formula, symmetry, method, result
monoclinic Pt3CoGe2Si2, No. 6, MACE-MPA-0 (machine-learned potential), cell volume V (Z = 1) 120.6 Å³
trigonal ZrSn2O6, No. 162, vdW-DF3-opt1, cell volume V (Z = 1) 110.6 Å³
rhombohedral W2Os2N, No. 166, vdW-DF-cx, "cell volume V (hexagonal axes, Z = 3) 191.4 Å³; volume per atom 12.76 Å³"
calcite-type MgCO3, -, vdW-DF-cx+U, cell volume V (hexagonal axes) 280.4 Å³; number of atoms in the cell 30; volume per atom 9.348 Å³